Calculated properties

[HSE12] B2 IrAl, substitutional vanadium impurity at the iridium site, 1 out of 16: average DOS within approximately ±0.4 eV of the Fermi level = 0.077 states/eV per atom, spin polarization near the Fermi level = -2.33 %, total magnetization of the cell = 2.861 Bohr magnetons, highest spin magnetic moment among all atomic sites = 2.450 Bohr magnetons
[r²SCAN] CsZnBP2O8 in P-1, No. 2, at a temperature of 300 K: upper cut-off frequency enclosing 50% of the integrated spectral thermal conductivity κ(ω) for 100 nm grains = 52 cm^-1, upper cut-off frequency enclosing 90% of the integrated spectral thermal conductivity κ(ω) for 100 nm grains = 589 cm^-1
[r²SCAN] ScMgCu4In2 in P4/mmm, No. 123: density of states at the Fermi level = 0.28 per eV per atom
[r²SCAN] CoNi2 in C2/m: product of resistivity and electron mean free path along the least favourable axis = 9.19 ×10⁻¹⁶ Ω m², transport spin polarisation = 57 %
[r²SCAN] Ga2Al2Sb2O9 in Pbam, No. 55 (remark: without LO-TO splitting): maximum zone-center phonon frequency (no LO-TO splitting) = 890 cm^-1
[PET-OMAD-S (machine-learned potential)] Zn2HgPI3 in Pm, on the lattice of Zn2HgAsI3 (remark: without LO-TO splitting): maximum zone-center phonon frequency (no LO-TO splitting) = 367 cm^-1
[r²SCAN] NiIr in P-6m2, No. 187: hyperbolic spectral bandwidth Δ(ħω) = 0.00 eV, mean interband ε″ (800–2500 nm) = 56
[r²SCAN] Cu2AsO4 in I41/amd, No. 141 (remark: the magnetic order is undecided): largest atomic magnetic moment = 0.39 Bohr magnetons, magnetisation μ_0M = 0.15 T, magnitude of the spin polarization at the Fermi level = 100 %, energy of the lowest non-ferromagnetic order relative to the ferromagnetic state = 1 meV per magnetic atom
[r²SCAN] Zr6RuSb2 in P-62m, No. 189: Δ_SC = 1.1 meV, relative variation of the superconducting energy gap Δ = 42 %, London penetration depth λ_L = 92 nm, ξ = 27 nm, electronic heat capacity coefficient renormalised by electron-phonon coupling = 38 mJ/(K² mol of formula units), Fermi-level density of states g(E_F) summed over spin = 0.92 per eV per atom
[r2SCAN+rVV10] C4H4IN3 in Cmce, No. 64: m_e* = 2.70 m_0
[r²SCAN] SrCaPd in Pnma, No. 62: real relative permittivity (n² − k²) at 633 nm = -6.5, optical dielectric constant (imaginary part, 633 nm) = 8.2
[r²SCAN] HoCoGa in Pnma, No. 62, (101) face, outermost layer Ho, subsurface Ga (remark: 4f moments left out): local moment on the cobalt atoms nearest the surface = 1.43 Bohr magnetons
[r²SCAN] K4P2O7 in P63/mmc: formation energy = -2.4 eV per atom [lab value: K4P2O7 (phase not stated): formation enthalpy -3202 kJ/mol]
[r2SCAN and r2SCAN+rVV10] InAlSb2 in P-4m2, No. 115: electronic part of the relative permittivity (ε_el) = 12.0, ionic dielectric constant = 1.70, refractive index (RI) = 3.46, optical birefringence = 0.005, below-gap reflectance = 0.304, electronic contribution to the polarizability = 23.8 Å³ per formula unit
[r2SCAN with HSE06 band edges] LiBeP in P4/nmm, No. 129, lithium self-interstitial, at the allowed chemical potentials that minimize its formation energy: ΔH_f (E_F = E_VBM + E_g/2) = 1.13 eV
[PBEsol+DMFT at 600 K with a fixed double counting] FeNiIr2 in I-4m2, No. 119, double counting: fixed, bands: pbesol, kelvin: 600: minimum of the magnetic-ion character at the VBM and at the CBM (DMFT, 0 if gapless or if the gap is set by a wide band) = 0.00 %
[r2SCAN+U] BiCoF6 in P-1, No. 2: shear modulus = 17.6 GPa, elastic modulus (E) = 40.5 GPa, negative ratio of transverse to axial strain = 0.15, crystal density = 5.41 g/cm³, B = 15.8 GPa, A^U = 7.4
[r2SCAN+rVV10] NbRh3(111)/MgF2(101) junction: shortest distance across the interface = 2.16 Å, interface dipole barrier = 0.61 eV
[r²SCAN] Y6GaAl2 in Immm, No. 71, (101) face, outermost layer half a plane of Ga, subsurface Y: surface energy = 1.2 J m⁻²
[r2SCAN+rVV10] P42/mnm TaO2(100) on Pnma ScAlO3(100): shortest distance across the interface = 1.90 Å, interface dipole barrier = 0.780 eV
[r²SCAN] BaFe2Si2 in I4/mmm, No. 139: barium 5d density of states at the Fermi energy per eV per barium atom = 0.17, iron 3d density of states at the Fermi energy per eV per iron atom = 0.65, silicon 3p density of states at the Fermi energy per eV per silicon atom = 0.12
[r²SCAN] Ag3(PO4)2 in P21/c, No. 14: largest magnetic moment from the spin density integrated over an atomic sphere = 0.39 Bohr magnetons, relative energy of the lowest-lying non-altermagnetic spin structure (lowest altermagnet taken as zero) = -18 meV per magnetic atom
[r2SCAN+U] Ca33Mn4SnO38 in R3, No. 146 (remark: the magnetic order is undecided): largest atomic magnetic moment = 4.37 Bohr magnetons, magnetisation μ_0M = 0.00 T, energy of the lowest non-ferromagnetic order relative to the ferromagnetic state = 0.0 meV per magnetic atom
[r²SCAN] Ba4O3F2 in C2/m, No. 12: avg. Bader charge (Ba) = 1.54 e, avg. Bader charge (O) = -1.47 e, avg. Bader charge (F) = -0.87 e